First-principles data

When LaRh2PtB (P4/mmm) is calculated with r2SCAN meta-GGA, the convex hull distance ΔE_hull is 44 meV atom⁻¹, the E_coh is 6.14 eV atom⁻¹, the electronic density of states at the Fermi level N(EF) is 0.13 per eV per atom, the Sommerfeld constant without mass enhancement is 1.50 mJ/(mol K²), the calculated density is 11.52 g/cm^3 and the spin-orbit-corrected formation energy per atom is -0.786 eV atom⁻¹.

When La5Cu2Ga3Al15 (I4mm, no. 107) is calculated with r2SCAN meta-GGA, the convex hull distance ΔE_hull is 7 meV atom⁻¹, the E_coh is 4.08 eV atom⁻¹, the electronic density of states at the Fermi level N(EF) is 0.47 per eV per atom, the Sommerfeld constant without mass enhancement is 27.8 mJ/(mol K²) and the calculated density is 4.71 g/cm^3.

We ran r2SCAN meta-GGA on Ca2HfZrAs4 (P2/m, no. 10) and found that its convex hull distance ΔE_hull is 1 meV atom⁻¹, its E_coh is 4.84 eV atom⁻¹, its electronic density of states at the Fermi level N(EF) is 0.12 per eV per atom, its Sommerfeld constant without mass enhancement is 2.16 mJ/(mol K²), its calculated density is 5.88 g/cm^3 and its spin-orbit-corrected formation energy per atom is -1.382 eV atom⁻¹.

When Ca2RhAg3 (R-3m, no. 166) is calculated with r2SCAN meta-GGA, the convex hull distance ΔE_hull is 28 meV atom⁻¹, the E_coh is 3.33 eV atom⁻¹, the electronic density of states at the Fermi level N(EF) is 0.36 per eV per atom, the Sommerfeld constant without mass enhancement is 5.10 mJ/(mol K²) and the calculated density is 6.86 g/cm^3.

We ran r2SCAN meta-GGA on Sc3Au2Al4 (C2/m) and found that its convex hull distance ΔE_hull is 46 meV atom⁻¹, its E_coh is 4.38 eV atom⁻¹, its electronic density of states at the Fermi level N(EF) is 0.56 per eV per atom, its Sommerfeld constant without mass enhancement is 11.88 mJ/(mol K²), its calculated density is 6.37 g/cm^3 and its spin-orbit-corrected formation energy per atom is -0.700 eV atom⁻¹.

We ran r2SCAN meta-GGA on La2ScPt4Sn3 (P-4m2, no. 115) and found that its convex hull distance ΔE_hull is 73 meV atom⁻¹, its E_coh is 5.48 eV atom⁻¹, its electronic density of states at the Fermi level N(EF) is 0.76 per eV per atom, its Sommerfeld constant without mass enhancement is 18.0 mJ/(mol K²), its calculated density is 10.64 g/cm^3 and its spin-orbit-corrected formation energy per atom is -1.025 eV atom⁻¹.

We ran r2SCAN meta-GGA on La2ScPt3Ge4 (P-4m2, no. 115) and found that its convex hull distance ΔE_hull is 64 meV atom⁻¹, its E_coh is 5.50 eV atom⁻¹, its electronic density of states at the Fermi level N(EF) is 0.39 per eV per atom, its Sommerfeld constant without mass enhancement is 9.1 mJ/(mol K²), its calculated density is 9.81 g/cm^3 and its spin-orbit-corrected formation energy per atom is -1.049 eV atom⁻¹.

We ran r2SCAN meta-GGA on BaPd6Au6 (Immm) and found that its convex hull distance ΔE_hull is 69 meV atom⁻¹, its E_coh is 3.88 eV atom⁻¹, its electronic density of states at the Fermi level N(EF) is 0.47 per eV per atom, its Sommerfeld constant without mass enhancement is 14.6 mJ/(mol K²), its calculated density is 13.72 g/cm^3 and its spin-orbit-corrected formation energy per atom is -0.244 eV atom⁻¹.

When Cr3Ni (Pm-3n, no. 223) is calculated with r2SCAN meta-GGA, the convex hull distance ΔE_hull is 133 meV atom⁻¹, the E_coh is 3.65 eV atom⁻¹, the electronic density of states at the Fermi level N(EF) is 0.62 per eV per atom, the Sommerfeld constant without mass enhancement is 5.88 mJ/(mol K²) and the calculated density is 7.31 g/cm^3.

We ran r2SCAN meta-GGA on Cu3Pd13S7 (R3m, no. 160) and found that its convex hull distance ΔE_hull is 1 meV atom⁻¹, its E_coh is 4.05 eV atom⁻¹, its electronic density of states at the Fermi level N(EF) is 0.21 per eV per atom, its Sommerfeld constant without mass enhancement is 11.5 mJ/(mol K²) and its calculated density is 8.44 g/cm^3.

We ran r2SCAN meta-GGA on MgRhZn (Amm2, no. 38) and found that its convex hull distance ΔE_hull is 17 meV atom⁻¹, its E_coh is 3.31 eV atom⁻¹, its electronic density of states at the Fermi level N(EF) is 0.24 per eV per atom, its Sommerfeld constant without mass enhancement is 1.68 mJ/(mol K²) and its calculated density is 7.31 g/cm^3.

We ran r2SCAN meta-GGA on Ni4RuZn5 (Pmmm) and found that its convex hull distance ΔE_hull is 42 meV atom⁻¹, its E_coh is 3.41 eV atom⁻¹, its electronic density of states at the Fermi level N(EF) is 0.37 per eV per atom, its Sommerfeld constant without mass enhancement is 8.7 mJ/(mol K²) and its calculated density is 9.20 g/cm^3.

We ran r2SCAN meta-GGA on Sr2Pd4InSi3 (P-4m2, no. 115) and found that its convex hull distance ΔE_hull is 47 meV atom⁻¹, its E_coh is 4.35 eV atom⁻¹, its electronic density of states at the Fermi level N(EF) is 0.51 per eV per atom, its Sommerfeld constant without mass enhancement is 11.9 mJ/(mol K²) and its calculated density is 6.79 g/cm^3.

When SrAu4In2Al (R-3m, no. 166) is calculated with r2SCAN meta-GGA, the convex hull distance ΔE_hull is 97 meV atom⁻¹, the E_coh is 3.44 eV atom⁻¹, the electronic density of states at the Fermi level N(EF) is 0.30 per eV per atom, the Sommerfeld constant without mass enhancement is 5.60 mJ/(mol K²), the calculated density is 10.66 g/cm^3 and the spin-orbit-corrected formation energy per atom is -0.464 eV atom⁻¹.

When BaPt2ZnGa (I-4m2, no. 119) is calculated with r2SCAN meta-GGA, the convex hull distance ΔE_hull is 48 meV atom⁻¹, the E_coh is 4.32 eV atom⁻¹, the electronic density of states at the Fermi level N(EF) is 0.44 per eV per atom, the Sommerfeld constant without mass enhancement is 5.20 mJ/(mol K²), the calculated density is 10.43 g/cm^3 and the spin-orbit-corrected formation energy per atom is -0.747 eV atom⁻¹.

We ran r2SCAN meta-GGA on Ba3Fe3N5 (P-1, no. 2) and found that its convex hull distance ΔE_hull is 15 meV atom⁻¹, its E_coh is 4.56 eV atom⁻¹, its electronic density of states at the Fermi level N(EF) is 0.19 per eV per atom, its Sommerfeld constant without mass enhancement is 5.1 mJ/(mol K²) and its calculated density is 5.80 g/cm^3.